Computed values

Task: estimate the isotropic Eliashberg theory in PBEsol result for CaAl2Si2 [P-3m1].
Answer: superconducting critical temperature Tc from the isotropic Eliashberg equations 0.0 K

Q: What does isotropic Eliashberg theory in PBEsol give for AgS₂ [Pa3̄, cubic]?
A: The superconducting critical temperature Tc from the isotropic Eliashberg equations is 2.8 K.

Task: estimate the isotropic Eliashberg theory in PBEsol result for KHg2-type Al₂Sr.
Answer: superconducting critical temperature Tc from the isotropic Eliashberg equations 0.0 K

Task: estimate the isotropic Eliashberg theory in PBEsol result for Ti₃ScN₄ [I4/mmm, tetragonal].
Answer: superconducting critical temperature Tc from the isotropic Eliashberg equations 4.3 K

Task: estimate the isotropic Eliashberg theory in PBEsol result for IrLaAsO [P4/nmm, tetragonal].
Answer: superconducting critical temperature Tc from the isotropic Eliashberg equations 0.7 K

Q: What does isotropic Eliashberg theory in PBEsol give for NaTl-type LiCd [Fd-3m]?
A: The superconducting critical temperature Tc from the isotropic Eliashberg equations is 0.2 K.

Task: estimate the isotropic Eliashberg theory in PBEsol result for SrTaN2 [R-3m].
Answer: superconducting critical temperature Tc from the isotropic Eliashberg equations 8.5 K